DFT results

Q: What does HSE06 + SOC give for n-type carriers in Sr$_3$P$_4$ in Fdd2, no. 43?
A: The Seebeck coefficient S at room temperature and doping concentration 1e+18 cm⁻³ is -539 uV/K, the Seebeck coefficient S at room temperature and doping concentration 1e+19 cm⁻³ is -345 uV/K, the Seebeck coefficient S at room temperature and doping concentration 1e+20 cm⁻³ is -176 uV/K and the Seebeck coefficient S at room temperature and doping concentration 1e+21 cm⁻³ is -44 uV/K.

Task: estimate the r²SCAN+U+rVV10 result for FeCO$_5$ in P1, no. 1.
Answer: energy above the hull (EAH) 165 meV/atom and density 3.29 g/cc

Q: What does DFT (r2SCAN) give for Zn$_6$Cu$_5$Ti in Immm, no. 71?
A: The Fermi-level density of states is 0.30 per eV per atom.

Q: What does r²SCAN+rVV10 give for C6H6N4O2 in P-1?
A: The electron effective mass is 3.20 mₑ.